With evGW@r2SCAN, we obtain for InAgSTe in I212121, no. 24 a calculated electronic band gap of 1.1 eV.
With DFT (r2SCAN), we obtain for B2Al2N3As in Pmm2, no. 25 a calculated electronic band gap of 0.0 eV.